Calculated properties

At the PET-OMAD-S+D3(BJ) (machine-learned potential) level, C4H10 (P21/c) (at 4 GPa) shows a mean atomic volume of 5.8 Å³ per atom. At the r²SCAN+U+rVV10 level, monoclinic KCuInCl6 (potassium copper indium chloride) (C2, No. 5) shows a convex hull distance ΔE_hull of 23 meV/atom and a mass density of 2.96 g cm⁻³. According to r²SCAN+D3(BJ)-ATM, Sn at the Nb position in ilmenite-type LN (R-3, No. 148) (substitution level 1/8) has a theoretical largest energy gap near the Fermi level of 4.056 eV and a theoretical HOMO-LUMO energy gap ΔEHL of 0.000 eV. Measurements on undoped LiNbO3 (R3c) find a band gap of 4.0 eV (approximate). At the a learned potential, on a structure that the potential relaxed and DFT didn't level, tetragonal intermetallic Ta2Nb2In (I4/mmm, No. 139) shows a volume after relaxation with a machine-learning interatomic potential instead of DFT of 18.46 Å³ per atom, a formation energy from a machine-learning potential on its own relaxed structure without DFT relaxation of -0.039 eV atom⁻¹ and a machine-learned force field energy above the hull of competing phases (MLFF-optimised geometry, not optimised by DFT) of 20 meV/atom. At the r²SCAN+rVV10 level, monoclinic Ag3RuCl7 (silver ruthenium chloride) (Cm, No. 8) shows a net magnetization of 0.18 μB/atom. At the r²SCAN + SOC level, valence-band holes in X2-scandium monosilicate shows a thermopower S with 1e+18 carriers/cm³ at 300 K of 738 μV K⁻¹, a thermopower S with 1e+19 carriers/cm³ at 300 K of 539 μV K⁻¹, a thermopower S with 1e+20 carriers/cm³ at 300 K of 341 μV K⁻¹ and a thermopower S with 1e+21 carriers/cm³ at 300 K of 139 μV K⁻¹. According to DFT-r2SCAN, orthorhombic intermetallic Y4Pd3Au (Pmm2, No. 25) has an average Y Bader charge of 1.67 e, an average Pd Bader charge of -1.65 e and an average Au Bader charge of -1.75 e. At the DFT-r2SCAN level, tetragonal intermetallic Pd5Ag2Bi (I4/mmm, No. 139) shows a modulus of elasticity in shear of 37.9 GPa, an elastic modulus (E) of 104 GPa, a Poisson's ratio σ of 0.38, a mass density of 12 g cm⁻³, a K of 141 GPa and a universal anisotropy index A^U of 0.91. At the DFT-r2SCAN level, Pd3Pt5 (P4/mmm) shows a PDOS(EF) of palladium 4d orbitals per eV per atom of Pd of 1.47 and a PDOS(EF) of platinum 5d orbitals per eV per atom of Pt of 1.56. At the G0W0@PBE level, orthorhombic SmBiW2O9 (samarium bismuth tungsten oxide) (Pnma, No. 62) (structure relaxed at the r²SCAN level) (remark: 4f levels left out) shows a theoretical lowest direct bandgap of 4.67 eV. At the r²SCAN+rVV10 level, monoclinic silver tetrachloroaurate (C2/c, No. 15) shows a single-crystal elastic constant C44 of 10.8 GPa, a single-crystal elastic constant C55 of 9.4 GPa, a single-crystal elastic constant C66 of 5.0 GPa, a single-crystal elastic constant C15 of -5.3 GPa, a single-crystal elastic constant C25 of 1.3 GPa and a single-crystal elastic constant C35 of -4.6 GPa. According to r²SCAN+U, Fe9Ti7O24 (P1) has a number of electrons in occupied 3d states per Fe atom of 6.0, a DOS-weighted average of E − E_VBM over occupied Fe 3d states of -4.21 eV, a number of electrons in occupied 3d states per Ti atom of 1.9, a DOS-weighted average of E − E_VBM over occupied Ti 3d states of -4.88 eV, a number of electrons in occupied 2p states per O atom of 5.0 and a DOS-weighted average of E − E_VBM over occupied O 2p states of -4.33 eV. At the DFT-r2SCAN level, RuPdZnGa (Pmmm) shows a PDOS(EF) of ruthenium 4d orbitals per eV per atom of Ru of 0.90, a PDOS(EF) of palladium 4d orbitals per eV per atom of Pd of 0.13, a PDOS(EF) of zinc 3d orbitals per eV per atom of Zn of 0.025, a PDOS(EF) of gallium 4s orbitals per eV per atom of Ga of 0.015 and a PDOS(EF) of gallium 4p orbitals per eV per atom of Ga of 0.13. At the MACE-MPA-0 (machine-learned potential) level, tetragonal intermetallic Hf2MoNi (P4/mmm, No. 123) (cell parameters taken from Hf2MoPd) shows a softest optical mode frequency at q = 0 (negative if unstable) of 69.55 cm⁻¹. According to DFT-r2SCAN, hexagonal intermetallic Mo2FeNi3 (P63/mmc, No. 194) has an average spin moment ms per Fe site including the moments it induces of 5.72 μ_B. According to r²SCAN with hybrid band edges, amorphous B0.7Y0.3O1.5 on 4H-SiC (remark: a learned potential made the glass) has a VBO (hole barrier) of 3.03 eV.